- amorphous La₂O₃-doped SiO₂ (22.7 mol% La₂O₃): HSE06 (remark: a learned potential made the glass) theoretical electronic gap counting tail states 5.844 eV
- amorphous Mg₀.₆₄Si₀.₃₆OxNy (N/(N+O) = 0.17): HSE06 (remark: a learned potential made the glass) theoretical electronic gap counting tail states 4.220 eV
- amorphous SiO₂-Al₂O₃-SrO (19 mol% Al₂O₃ and 14.3 mol% SrO, balance SiO₂): HSE06 (remark: a learned potential made the glass) theoretical electronic gap counting tail states 5.549 eV